HSE gives orthorhombic NaLiNH in Pnma, no. 62 a computed band-gap energy of 2.2 eV.
HSE gives Cs2LiLuAs2 in Ibam a computed band-gap energy of 1.8 eV.
r²SCAN predicts that orthorhombic V<sub>2</sub>GaSn<sub>2</sub> in Cmce, no. 64 has a ħω_p (intraband, unscreened) of 1.22 eV, a smallest principal Drude plasma energy ħω_p of 0.79 eV, a lowest plasmon excitation energy of 16.20 eV, an opaque-surface solar absorptance α<sub>sol</sub> of 46 %, a visible transmittance T<sub>vis</sub> at a film thickness of 10 nm of 18 % and a spectral extent of optical hyperbolicity of 0.00 eV.
r²SCAN predicts that Mg2Rh3Si in Cmmm has a C<sub>44</sub> of 88.1 GPa, a C<sub>55</sub> of 83.7 GPa and a C<sub>66</sub> of 100 GPa.
r²SCAN gives NaCoNp2S4 in Cmcm a modulus of the cobalt nuclear quadrupole coupling e²Qq/h of 49.2 MHz and a highest Co NQR frequency of 10.5 MHz.
r²SCANh predicts that orthorhombic Zn<sub>3</sub>ZrTi<sub>2</sub>N<sub>6</sub> in Cmc2<sub>1</sub>, no. 36 has a formation energy from the elements of -1.1 eV/atom.
r²SCAN gives MgZrCu in P-62m a density of states at the Fermi level of 0.78 per eV per atom.
r²SCAN predicts that monoclinic CuAl<sub>5</sub>Se<sub>8</sub> in C2, no. 5 has a hole effective mass along [100] of 0.78 m_0, an effective mass of holes in the b direction of 3.5 m_0 and a m<sub>h</sub>* along c of 4.2 m_0.
r²SCAN gives monoclinic Pt<sub>2</sub>B in P2<sub>1</sub>/c, no. 14 a shear modulus of 51.7 GPa, a Young's modulus of 145 GPa, a Poisson's ratio σ of 0.40, a crystal density of 17.1 g/cc, a bulk modulus (K) of 243 GPa and a universal anisotropy index (5G_V/G<sub>R</sub> + K<sub>V</sub>/K<sub>R</sub> − 6) of 7.8.
r²SCAN+rVV10 predicts that a neutral Br monovacancy in cubic ordered NaBr<sub>0.25</sub>I<sub>0.75</sub> in Pm-3m, no. 221 (32 atoms per supercell) has a computed largest eigenvalue gap in the neighborhood of the Fermi level of 3.537 eV and a computed ε(lowest unoccupied) − ε(highest occupied) of 0.286 eV.
EV93 predicts that tetragonal KAuC<sub>2</sub> in P4<sub>2</sub>/mmc, no. 131 (biaxially strained by +1.2% in the (001) plane) has a mean electronic dielectric constant ε<sub>∞</sub> of 3.747, a static refractive index n(0) averaged over directions of 1.936 and a birefringence n<sub>∥</sub> − n<sub>⊥</sub> relative to the optic axis of -0.336.
r²SCAN gives a random substitutional alloy of SrAg<sub>x</sub>Cu<sub>1−x</sub>SF (x = 0.5) in P4/nmm, no. 129 (remark: The cell didn't keep the structure that is given, since its atoms moved up to 1.3 Å from their sites and the atoms of one kind of site moved 0.43 Å together, so its values are those of a distorted form) a mean Ag–Ag bond distance in the given structure of 3.07 Å, an avg. interatomic distance for bonded Ag–Cu pairs of 3.08 Å, an avg. interatomic distance for bonded Ag–S pairs of 2.75 Å, a mean Cu–Cu bond distance in the given structure of 2.74 Å and an avg. interatomic distance for bonded Cu–S pairs of 2.76 Å.